DFT results

* orthorhombic AgK2GeCl5 (Cmc21): r2SCAN+rVV10 field gradient Vzz (Ag) 8.07 ×10²¹ V/m², field gradient's asymmetry (Ag) 0.48, field gradient Vzz (Ge) -6.77 ×10²¹ V/m², field gradient's asymmetry (Ge) 0.75, quadrupole coupling size (Ge) 32.1 MHz, highest NQR line (Ge) 5.09 MHz
* Ba2NiF6 (Cmce): r2SCAN+U field gradient Vzz (Ba) -0.91 ×10²¹ V/m², field gradient's asymmetry (Ba) 0.69, quadrupole coupling size (Ba) 5.22 MHz, highest NQR line (Ba) 2.81 MHz, field gradient Vzz (Ni) 19.0 ×10²¹ V/m², field gradient's asymmetry (Ni) 0.00
* orthorhombic RuTiSr4O8 (Cmmm): DFT (r2SCAN) field gradient Vzz (Ti) -1.06 ×10²¹ V/m², field gradient's asymmetry (Ti) 0.02, quadrupole coupling size (Ti) 6.33 MHz, highest NQR line (Ti) 1.36 MHz, field gradient Vzz (Ru) 15.0 ×10²¹ V/m², field gradient's asymmetry (Ru) 0.00
* SrLaAgTeSe2 (Cmcm): r2SCAN+rVV10 field gradient Vzz (La) 4.93 ×10²¹ V/m², field gradient's asymmetry (La) 0.53, quadrupole coupling size (La) 24.6 MHz, highest NQR line (La) 5.11 MHz, field gradient Vzz (Te) -14.0 ×10²¹ V/m², field gradient's asymmetry (Te) 0.07
* Sr4GaBi (C2/c): DFT (r2SCAN) field gradient Vzz (Ga) 10.1 ×10²¹ V/m², field gradient's asymmetry (Ga) 0.28, quadrupole coupling size (Ga) 41.7 MHz, highest NQR line (Ga) 21.1 MHz, field gradient Vzz (Bi) 15.2 ×10²¹ V/m², field gradient's asymmetry (Bi) 0.75
* Li3In2 (R-3m): DFT (r2SCAN) field gradient Vzz (In) 0.86 ×10²¹ V/m², field gradient's asymmetry (In) 0.00, quadrupole coupling size (In) 16.1 MHz, highest NQR line (In) 2.69 MHz
* TiPd5Sn (P4/mmm): DFT (r2SCAN) field gradient Vzz (Ti) -0.32 ×10²¹ V/m², field gradient's asymmetry (Ti) 0.00, quadrupole coupling size (Ti) 1.93 MHz, highest NQR line (Ti) 0.413 MHz, field gradient Vzz (Sn) -7.98 ×10²¹ V/m², field gradient's asymmetry (Sn) 0.00
* hexagonal Al2Ni3Sc (P6/mmm): DFT (r2SCAN) field gradient Vzz (Sc) 1.37 ×10²¹ V/m², field gradient's asymmetry (Sc) 0.00, quadrupole coupling size (Sc) 7.27 MHz, highest NQR line (Sc) 1.56 MHz, field gradient Vzz (Ni) 1.82 ×10²¹ V/m², field gradient's asymmetry (Ni) 0.66
* Gd2RuAl3 (P63/mmc): DFT (r2SCAN) field gradient Vzz (Gd) 9.13 ×10²¹ V/m², field gradient's asymmetry (Gd) 0.00, quadrupole coupling size (Gd) 280 MHz, highest NQR line (Gd) 140 MHz, field gradient Vzz (Ru) 0.75 ×10²¹ V/m², field gradient's asymmetry (Ru) 0.00
* CaGdCuSe2S (Cmcm): DFT (r2SCAN) field gradient Vzz (Se) 9.45 ×10²¹ V/m², field gradient's asymmetry (Se) 0.25, field gradient Vzz (S) 4.92 ×10²¹ V/m², field gradient's asymmetry (S) 0.73, quadrupole coupling size (S) 8.26 MHz, highest NQR line (S) 4.48 MHz
* tetragonal trilithium tantalate (I4/mmm): DFT (r2SCAN) field gradient Vzz (Ta) -62.2 ×10²¹ V/m², field gradient's asymmetry (Ta) 0.00, quadrupole coupling size (Ta) 4768 MHz, highest NQR line (Ta) 1022 MHz
* tetragonal RuCo2HfB (P4/mmm): DFT (r2SCAN) field gradient Vzz (B) 0.02 ×10²¹ V/m²